Computed values

crystal  symmetry  system  theory  remark  result
Ba4TiN4  P-1  interstitial Ba  r2SCAN with HSE06 band edges  further charges may be stable  charge-state transition level (+1/+2) referenced to the VBM 0.99 eV; charge-state transition level (+1/+2) under the CBM 0.68 eV
ordered Sr0.75Ca0.25HfO3  No. 6  aluminum substituting for hafnium (Al(Hf)), Wyckoff 2c, x = 0.99, y = 0.25, z = 0.47  r2SCAN with HSE06 band edges  -  charge-state transition level (-1/0) referenced to the VBM 1.18 eV; charge-state transition level (-1/0) under the CBM 4.72 eV
4H-SiC  -  gallium–vacancy complex (Ga(Si)–V(Si))  r2SCAN  Ga_Si–v_Si(+1) can rearrange into a lower defect; Ga_Si–v_Si(0) can rearrange into a lower defect; Ga_Si–v_Si can rearrange into a lower defect; at or just beyond a band edge in HSE06  charge-state transition level (0/+1) referenced to the VBM -0.28 eV
Ba2MgMoO6  Fm-3m  K on Ba's site  HSE06  -  charge-state transition level (0/+1) referenced to the VBM 0.60 eV; charge-state transition level (0/+1) under the CBM 2.86 eV; charge-state transition level (-1/0) referenced to the VBM 0.64 eV; charge-state transition level (-1/0) under the CBM 2.82 eV
SrLaSbTe  R3m  Zr on La's site  HSE06  -  charge-state transition level (0/+1) referenced to the VBM 0.90 eV; charge-state transition level (0/+1) under the CBM 0.01 eV
antiferrodistortive TiSrO3  -  cerium substituting for strontium (Ce(Sr))  HSE06  further charges may be stable; By its imaginary polar vibration the perfect crystal would distort at 0 K, and these numbers are for the undistorted form  charge-state transition level (+1/+2) referenced to the VBM 1.37 eV; charge-state transition level (+1/+2) under the CBM 2.02 eV
SiSe2  No. 140  arsenic substituting for silicon (As(Si))  HSE06  -  charge-state transition level (0/+1) referenced to the VBM 0.69 eV; charge-state transition level (0/+1) under the CBM 1.81 eV; charge-state transition level (-1/0) referenced to the VBM 1.45 eV; charge-state transition level (-1/0) under the CBM 1.06 eV
alpha-Al2O3  R-3c  N on O's site next to Si on Al's site  HSE06  N_O–Si_Al(+4) may not be converged  charge-state transition level (+3/+4) referenced to the VBM 0.50 eV; charge-state transition level (+3/+4) under the CBM 7.61 eV
MoIn2O6  No. 136  indium antisite on the molybdenum site (In(Mo))  r2SCAN with HSE06 band edges  -  charge-state transition level (-1/0) referenced to the VBM 0.97 eV; charge-state transition level (-1/0) under the CBM 1.34 eV; charge-state transition level (-2/-1) referenced to the VBM 0.99 eV; charge-state transition level (-2/-1) under the CBM 1.32 eV; charge-state transition level (-3/-2) referenced to the VBM 1.39 eV; charge-state transition level (-3/-2) under the CBM 0.93 eV
HgZnSe2  Pna21  Zn vacancy  r2SCAN+rVV10 with HSE06 band edges  -  charge-state transition level (0/+2) referenced to the VBM 0.17 eV; charge-state transition level (0/+2) under the CBM 0.90 eV; charge-state transition level (-1/0) referenced to the VBM 0.45 eV; charge-state transition level (-1/0) under the CBM 0.62 eV; charge-state transition level (-2/-1) referenced to the VBM 0.47 eV; charge-state transition level (-2/-1) under the CBM 0.60 eV
Mo2InBi3O12  No. 15  molybdenum antisite on the indium site (Mo(In))  r2SCAN with HSE06 band edges  -  charge-state transition level (+2/+3) referenced to the VBM 2.40 eV; charge-state transition level (+2/+3) under the CBM 1.56 eV; charge-state transition level (+1/+2) referenced to the VBM 2.59 eV; charge-state transition level (+1/+2) under the CBM 1.37 eV; charge-state transition level (0/+1) referenced to the VBM 3.14 eV; charge-state transition level (0/+1) under the CBM 0.81 eV
β-Ga2O3  C2/m  Ti on Ga's site next to a vacancy of O  PBE0  -  charge-state transition level (+1/+3) referenced to the VBM 2.96 eV; charge-state transition level (0/+1) referenced to the VBM 3.70 eV
monoclinic ZrO2  -  gallium–scandium complex (Ga(Zr)–Sc(Zr))  PBE0  the host may rearrange around Ga_Zr–Sc_Zr(0)  charge-state transition level (-2/0) referenced to the VBM 1.91 eV
CuAu-ordered Ga0.5Al0.5As  No. 115  magnesium substituting for aluminum (Mg(Al))  r2SCAN with HSE06 band edges  -  charge-state transition level (-1/0) referenced to the VBM 0.04 eV; charge-state transition level (-1/0) under the CBM 1.80 eV
Ag3NbS4  P-43m  interstitial Ag  DD-RSH-CAM  further charges may be stable  charge-state transition level (0/+1) referenced to the VBM 2.46 eV; charge-state transition level (0/+1) under the CBM 0.93 eV
GaCa6N5  No. 193  calcium monovacancy (V(Ca))  HSE06  further charges may be stable  charge-state transition level (+3/+4) referenced to the VBM 0.16 eV; charge-state transition level (+3/+4) under the CBM 1.47 eV; charge-state transition level (+2/+3) referenced to the VBM 0.58 eV; charge-state transition level (+2/+3) under the CBM 1.05 eV; charge-state transition level (-2/+2) referenced to the VBM 1.29 eV; charge-state transition level (-2/+2) under the CBM 0.34 eV
ZrP2O7  No. 58  manganese substituting for zirconium (Mn(Zr))  HSE06  further charges may be stable; The perfect crystal gains by a distortion that a defect or a carrier set off in another calculation, so it is probably unstable at 0 K, and these numbers are for the undistorted form  charge-state transition level (-1/0) referenced to the VBM 1.49 eV; charge-state transition level (-1/0) under the CBM 4.58 eV; charge-state transition level (-2/-1) referenced to the VBM 3.14 eV; charge-state transition level (-2/-1) under the CBM 2.93 eV
Y2CaS4  No. 62  terbium substituting for calcium (Tb(Ca))  HSE06  further charges may be stable; 4f levels left out  charge-state transition level (0/+1) referenced to the VBM 2.43 eV; charge-state transition level (0/+1) under the CBM 0.03 eV
CuCaN  No. 131  holmium substituting for calcium (Ho(Ca))  HSE06  further charges may be stable; 4f levels left out  charge-state transition level (0/+1) referenced to the VBM 1.37 eV; charge-state transition level (0/+1) under the CBM 0.01 eV
NbDySr2O6  No. 14  interstitial hydrogen atom (H(i))  r2SCAN with HSE06 band edges  4f levels left out  charge-state transition level (-1/+1) referenced to the VBM 4.12 eV; charge-state transition level (-1/+1) under the CBM 0.75 eV
ordered Mg0.5Zn0.5O  No. 166  aluminum substituting for zinc (Al(Zn))  HSE06  -  charge-state transition level (0/+1) referenced to the VBM 4.45 eV; charge-state transition level (0/+1) under the CBM 0.02 eV
cubic diamond (C)  -  boron-vacancy complex (B(C)–V(C))  HSE06  -  charge-state transition level (0/+1) referenced to the VBM 0.87 eV; charge-state transition level (0/+1) under the CBM 4.43 eV; charge-state transition level (-1/0) referenced to the VBM 1.83 eV; charge-state transition level (-1/0) under the CBM 3.47 eV; charge-state transition level (-2/-1) referenced to the VBM 4.31 eV; charge-state transition level (-2/-1) under the CBM 1.00 eV
GaAl2As3  Cc  Si on Al's site, site 4a at 0.0 0.25 0.5  r2SCAN with HSE06 band edges  further charges may be stable  charge-state transition level (-1/+1) referenced to the VBM 2.03 eV; charge-state transition level (-1/+1) under the CBM 0.05 eV
ordered Cd0.25Zn0.75Se  No. 115  indium substituting for cadmium (In(Cd))  r2SCAN+rVV10 with HSE06 band edges  -  charge-state transition level (0/+1) referenced to the VBM 2.09 eV; charge-state transition level (0/+1) under the CBM 0.02 eV
Al5Bi3O12  No. 230  silicon substituting for aluminum (Si(Al)), Wyckoff position 24d at (0.38, 0, 0.25)  DD-RSH-CAM  -  charge-state transition level (-1/+1) referenced to the VBM 4.11 eV; charge-state transition level (-1/+1) under the CBM 1.08 eV
bulk Janus 3R-MoSeS  -  interstitial hydrogen atom (H(i))  DD-RSH-CAM  -  charge-state transition level (0/+1) referenced to the VBM 1.03 eV; charge-state transition level (0/+1) under the CBM 0.31 eV; charge-state transition level (-1/0) referenced to the VBM 1.16 eV; charge-state transition level (-1/0) under the CBM 0.19 eV
Te2O3F2  P-1  interstitial H  DD-RSH-CAM  -  charge-state transition level (-1/+1) referenced to the VBM 4.58 eV; charge-state transition level (-1/+1) under the CBM 1.26 eV
defect chalcopyrite HgAl2Se4  I-4  Al vacancy, site 2b at 0 0 0.5  r2SCAN with HSE06 band edges  further charges may be stable  charge-state transition level (+2/+3) referenced to the VBM 0.62 eV; charge-state transition level (+2/+3) under the CBM 1.79 eV; charge-state transition level (+1/+2) referenced to the VBM 0.91 eV; charge-state transition level (+1/+2) under the CBM 1.50 eV; charge-state transition level (-1/+1) referenced to the VBM 1.18 eV; charge-state transition level (-1/+1) under the CBM 1.23 eV
Hf3N4  C2/m  interstitial N  r2SCAN with HSE06 band edges  further charges may be stable  charge-state transition level (-1/0) referenced to the VBM 1.82 eV
ordered ZnTe0.75Se0.25  No. 215  interstitial hydrogen atom (H(i))  DD-RSH-CAM  -  charge-state transition level (-1/+1) referenced to the VBM 1.45 eV; charge-state transition level (-1/+1) under the CBM 1.08 eV
WSr3O6  No. 148  niobium substituting for tungsten (Nb(W)), Wyckoff position 3b at (0, 0, 0.5)  r2SCAN with HSE06 band edges  -  charge-state transition level (0/+1) referenced to the VBM 0.94 eV; charge-state transition level (0/+1) under the CBM 3.79 eV; charge-state transition level (-1/0) referenced to the VBM 1.10 eV; charge-state transition level (-1/0) under the CBM 3.63 eV
monoclinic HfO2  P21/c  La on Hf's site next to Si on Hf's site  PBE0  -  charge-state transition level (-1/0) referenced to the VBM 1.62 eV